1. CaSnO3 (Pnma), interstitial H, in the growth that favours it most: r²SCAN with HSE06 band edges defect formation energy at the valence band maximum (q = +1) -1.98 eV, defect formation energy at the valence band maximum (q = 0) 2.19 eV
2. delafossite LaCuO₂ (R3̄m, #166), point defect Hᵢ, at the allowed chemical potentials that minimize its formation energy: r²SCAN with HSE06 band edges (remark: further charges may be stable) defect formation energy at the valence band maximum (q = +1) -0.15 eV, defect formation energy at the valence band maximum (q = 0) 1.84 eV, defect formation energy at the valence band maximum (q = -1) 4.20 eV
3. Lu(SeO₃)F (P2₁/m, #11), point defect N(O), crystallographic site 2e at (0.08, 0.25, 0.47), synthesis conditions most favoring the defect: r²SCAN with HSE06 band edges defect formation energy at the valence band maximum (q = +1) 2.41 eV, defect formation energy at the valence band maximum (q = 0) 4.25 eV, defect formation energy at the valence band maximum (q = -1) 6.62 eV
4. BeCdSi₂P₄ (I4̄, #82), point defect V(Si), 2b site (0, 0, 0.5), under growth conditions most favorable to the defect: r²SCAN with HSE06 band edges defect formation energy at the valence band maximum (q = +2) 1.07 eV, defect formation energy at the valence band maximum (q = +1) 1.76 eV, defect formation energy at the valence band maximum (q = 0) 1.81 eV, defect formation energy at the valence band maximum (q = -1) 3.82 eV, defect formation energy at the valence band maximum (q = -3) 7.83 eV, defect formation energy at the valence band maximum (q = -4) 9.91 eV
5. BaP₄Te₂ (Pnma, #62), point defect As(P), 4c position, (x, y, z) = (0.38, 0.25, 0.12), growth chemical potentials minimizing the defect's E_form: r²SCAN+rVV10 with HSE06 band edges (remark: further charges may be stable) defect formation energy at the valence band maximum (q = +2) 0.01 eV, defect formation energy at the valence band maximum (q = +1) 0.06 eV, defect formation energy at the valence band maximum (q = 0) 0.08 eV
6. monoclinic hafnium oxide (P2₁/c, #14), point defect Oᵢ, at the allowed chemical potentials that minimize its formation energy: r²SCAN with HSE06 band edges defect formation energy at the valence band maximum (q = +2) 1.33 eV, defect formation energy at the valence band maximum (q = +1) 1.94 eV, defect formation energy at the valence band maximum (q = 0) 2.94 eV, defect formation energy at the valence band maximum (q = -1) 5.54 eV, defect formation energy at the valence band maximum (q = -2) 7.58 eV
7. ScAlCO (P6₃mc, #186), point defect Mg(Sc), at the allowed chemical potentials that minimize its formation energy: r²SCAN with HSE06 band edges defect formation energy at the valence band maximum (q = 0) 1.87 eV, defect formation energy at the valence band maximum (q = -1) 1.93 eV
8. Sc3In3ZrSe8 (R-3m), Sc on In's site, in the growth that favours it most: r²SCAN+rVV10 with HSE06 band edges (remark: further charges may be stable) defect formation energy at the valence band maximum (q = +2) 2.18 eV, defect formation energy at the valence band maximum (q = +1) 2.00 eV
9. CdGeAsP (Cc, #9), point defect O(As), at the allowed chemical potentials that minimize its formation energy: r²SCAN with HSE06 band edges (remark: further charges may be stable) defect formation energy at the valence band maximum (q = +1) 1.57 eV, defect formation energy at the valence band maximum (q = 0) 2.16 eV, defect formation energy at the valence band maximum (q = -1) 2.73 eV
10. M'-type yttrium tantalate, point defect Cl(O), at (0.25, 0.08, 0.6), Wyckoff 4g, synthesis conditions most conducive to this defect: r²SCAN with HSE06 band edges defect formation energy at the valence band maximum (q = +1) -1.84 eV, defect formation energy at the valence band maximum (q = 0) 2.93 eV, defect formation energy at the valence band maximum (q = -1) 7.85 eV
11. Rb₂Se₂ (P6̄2m, #189), point defect S(Se), crystallographic site 2e at (0, 0, 0.3), synthesis conditions most favoring the defect: r²SCAN+rVV10 with HSE06 band edges defect formation energy at the valence band maximum (q = 0) 0.08 eV, defect formation energy at the valence band maximum (q = -2) 3.75 eV
12. Cd4Te3S (Pmm2), Cd vacancy, site 1b at 0 0.5 0.06, in the growth that favours it most: r²SCAN+rVV10 with HSE06 band edges defect formation energy at the valence band maximum (q = +3) 2.72 eV, defect formation energy at the valence band maximum (q = +2) 2.00 eV, defect formation energy at the valence band maximum (q = +1) 2.59 eV, defect formation energy at the valence band maximum (q = 0) 1.82 eV, defect formation energy at the valence band maximum (q = -1) 2.05 eV, defect formation energy at the valence band maximum (q = -2) 2.69 eV
13. NaLiB₂N₂H₁₀ (P1̄, #2), point defect P(N), chemical potentials from equilibrium with the compound's decomposition products, position 2i, (x, y, z) = (0.11, 0.76, 0.14): r²SCAN with HSE06 band edges defect formation energy at the valence band maximum (q = +2) -2.57 eV
14. tetragonal lanthanum oxyfluoride, point defect N(O), at the allowed chemical potentials that minimize its formation energy: r²SCAN with HSE06 band edges defect formation energy at the valence band maximum (q = +2) -2.10 eV, defect formation energy at the valence band maximum (q = 0) 1.94 eV, defect formation energy at the valence band maximum (q = -1) 4.13 eV
15. delafossite YCuO2 (R-3m), F on O's site, in the growth that favours it most: r²SCAN with HSE06 band edges (remark: further charges may be stable) defect formation energy at the valence band maximum (q = +1) 0.33 eV, defect formation energy at the valence band maximum (q = 0) 2.82 eV, defect formation energy at the valence band maximum (q = -1) 5.55 eV
16. Ba₂InGaO₅ (Imma, #74), point defect V(Ga), at the allowed chemical potentials that minimize its formation energy: r²SCAN with HSE06 band edges defect formation energy at the valence band maximum (q = +3) 2.83 eV, defect formation energy at the valence band maximum (q = +2) 2.22 eV, defect formation energy at the valence band maximum (q = +1) 2.12 eV, defect formation energy at the valence band maximum (q = 0) 2.53 eV, defect formation energy at the valence band maximum (q = -2) 5.23 eV, defect formation energy at the valence band maximum (q = -3) 6.78 eV